Calculated properties

Within r2SCAN, NiAl5 (space group C2/m) is found to have a cell volume V of 174.1 Å³, a number of formula units Z of 2 and a volume per atom of 14.51 Å³.

tetragonal ZnGeO2 (space group #129) was studied in LDA, where its cell volume V equals 99.62 Å³, its number of formula units Z equals 2 and its volume per atom equals 12.45 Å³.

Within r²SCAN+D3(BJ), triclinic V2BaF12 (space group #1) is found to have a cell volume V (Z = 1) of 213.7 Å³ and a volume per atom of 14.24 Å³.

Mg3Lu2ScN3O3 (space group C2/m) was studied in HISS, where its cell volume V (Z = 2) equals 273.0 Å³.

orthorhombic V4CaO10 (space group #25) was studied in r²SCAN+U, where its cell volume V equals 194.6 Å³ and its number of atoms in the cell equals 15.

triclinic Ce2Si2S7 (space group #2) was studied in r2SCAN, where its cell volume V equals 998.8 Å³ and its number of atoms in the cell equals 44.

hexagonal GaAg2 (space group #189) was studied in r²SCAN+rVV10, where its cell volume V equals 148.1 Å³ and its number of atoms in the cell equals 9.

Within PBE, orthorhombic AlGaN2 (space group #33) is found to have a cell volume V of 179.0 Å³, a number of formula units Z of 4 and a volume per atom of 11.19 Å³.

orthorhombic SnCaBaS4 (space group #40) was studied in PBE, where its cell volume V (Z = 4) equals 794.4 Å³.

Within PBE+D3(BJ), 4H-SnS2 (space group P63mc) is found to have a cell volume V of 135.4 Å³ and a number of atoms in the cell of 6.

Ni3Sn-type LaAl3 (space group P63/mmc) was studied in rVV10, where its cell volume V (8 atoms) equals 180.1 Å³ and its volume per atom equals 22.51 Å³.

Within rev-vdW-DF2, monoclinic Ag2As2SeS (space group #7) is found to have a cell volume V of 253.8 Å³, a number of formula units Z of 2 and a volume per atom of 21.15 Å³.

Within PBEsol, FeB-type YNi (space group Pnma) is found to have a cell volume V of 154.6 Å³ and a number of formula units Z of 4.

trigonal Si11C (space group #156) was studied in HSE06, where its cell volume V equals 221.1 Å³ and its number of atoms in the cell equals 12.

hexagonal SnCoTi (space group #194) was studied in r²SCAN+rVV10, where its cell volume V equals 91.31 Å³, its number of atoms in the cell equals 6 and its volume per atom equals 15.22 Å³.

Within r²SCAN+D4, orthorhombic NbTa2O6 (space group #71) is found to have a cell volume V of 473.8 Å³ and a number of atoms in the cell of 36.

tetragonal InCdZnCuS4 (space group #82) was studied in HSE06, where its cell volume V (Z = 2) equals 350.9 Å³.

Within PBEsol, orthorhombic Zn2La3Ge (space group #65) is found to have a cell volume V (Z = 2) of 302.3 Å³ and a volume per atom of 25.20 Å³.

orthorhombic Ir2Ba2O7 (space group #44) was studied in r2SCAN, where its cell volume V equals 608.5 Å³, its number of formula units Z equals 4 and its volume per atom equals 13.83 Å³.

Within PET-OMat-S (machine-learned potential), cubic GaCo2V (space group #221) is found to have a cell volume V of 193.9 Å³, a number of atoms in the cell of 16 and a volume per atom of 12.12 Å³.

Within r2SCAN, cubic cesium auride (space group #218) is found to have a cell volume V (Z = 32) of 2585 Å³.

tetragonal MoCrTa2 (space group #123) was studied in r2SCAN, where its cell volume V (4 atoms) equals 62.80 Å³.

Within r²SCAN+rVV10, cubic AlCu2Si (space group #225) is found to have a cell volume V (Z = 4) of 205.8 Å³.

Within r²SCAN+rVV10, triclinic C2H9ClFeN3O3S (space group #2) is found to have a cell volume V of 422.8 Å³, a number of atoms in the cell of 40 and a volume per atom of 10.57 Å³.